DFT results

r²SCAN+rVV10 run on NpCl3F (C2/m) finished: cell volume (20 atoms) = 466.8 Å³
PBEsol run on Co-Cu compound CoCu3 (R-3m) finished: conventional cell volume (hexagonal axes) = 132.9 Å³, number of formula units Z = 3
MS0 run on ThSF2 (Pmmn) finished: cell volume V = 129.2 Å³, number of formula units Z = 2, volume per atom = 16.15 Å³
PBEsol run on zirconium titanium nitride (ZrTi7N8) (P2/m) finished: unit-cell volume (16 atoms) = 154.2 Å³
PET-OMat-S (machine-learned potential) run on B2 NiMn (Pm-3m) finished: conventional cell volume (2 atoms) = 24.71 Å³, volume per atom = 12.35 Å³
r2SCAN run on cristobalite-type PON (I212121) finished: unit cell volume (12 atoms) = 149.0 Å³, volume per atom = 12.42 Å³
r2SCAN run on manganese aluminum nitride (MnAlN2) (I-42d) finished: conventional cell volume = 174.6 Å³, number of formula units Z = 4, volume per atom = 10.91 Å³
vdW-DF3-opt2 run on tantalum niobium molybdenum telluride (Ta2NbMoTe8) (Imm2) finished: volume of the unit cell (24 atoms) = 620.9 Å³